## FeCoRh2 (P4/mmm)
r2SCAN results
cell volume: 52.72 Å³
number of formula units Z: 1
volume per atom: 13.18 Å³

## tetragonal Ca2Ir4AlSi3 (P-4m2)
r2SCAN results
cell volume: 169.3 Å³
number of formula units Z: 1

## tetragonal MgYAu2 (P4/mmm)
HSEsol results
cell volume (4 atoms): 80.00 Å³

## rhombohedral Li4NaF5 (R-3m)
PET-MAD-S 1.6 (machine-learned potential) results
cell volume (hexagonal axes): 265.1 Å³
number of atoms in the cell: 30
volume per atom: 8.837 Å³

## tetragonal Sc4AuAg3 (P4/mmm)
PET-OMat-S (machine-learned potential) results
cell volume: 161.2 Å³
number of formula units Z: 1
volume per atom: 20.15 Å³

## rhombohedral InAlPAs (R3m)
LDA results
cell volume (hexagonal axes): 283.2 Å³
number of atoms in the cell: 12

## tetragonal NaNi2P2 (I4/mmm)
r2SCAN+rVV10 results
cell volume: 134.2 Å³
number of atoms in the cell: 10

## hexagonal TiMg2 (P6/mmm)
BEEF-vdW results
cell volume: 60.87 Å³
number of formula units Z: 1

## Sc4AlN3 (P63/mmc)
r2SCAN results
cell volume: 220.0 Å³
number of formula units Z: 2

## YRh (P63/mmc)
r2SCAN+rVV10 results
cell volume (4 atoms): 87.21 Å³

## Li2RbPS4 (I-42m)
r2SCAN+SOC results
cell volume (16 atoms): 360.8 Å³

## rhombohedral CaMnO3 (R-3)
PBEsol results
cell volume (hexagonal axes): 340.1 Å³
number of formula units Z: 6

## tetragonal CuFeOTe (P4/nmm)
rev-vdW-DF2 results
cell volume: 143.6 Å³
number of formula units Z: 2

## monoclinic Na2CuGaF6 (C2/m)
PBEsol+D3(BJ) results
cell volume (Z = 2): 272.0 Å³

## orthorhombic Ta2Nb4AsP5 (Imm2)
PET-OMAD-S (machine-learned potential) results
cell volume: 379.2 Å³
number of formula units Z: 2

## rhombohedral AlBiO3 (R3c)
PET-OMat-S (machine-learned potential) results
cell volume (hexagonal axes): 341.8 Å³
number of formula units Z: 6